Calculated properties

SevenNet-0 (machine-learned potential) run on Al (R-3m, #166), under 5 GPa pressure finished: enthalpy referenced to the body-centred cubic phase = -52.16 meV/atom